Computed values

## MgBe2P2 (P-3m1)
DFT-r2SCAN results
electron mass (in the ab plane): 0.39 m_e
electron mass (along c): 0.25 m_e

## Al6TeO12 (R-3, rhombohedral)
DFT-HSE06 results
net magnetic moment: 0.00 μB/atom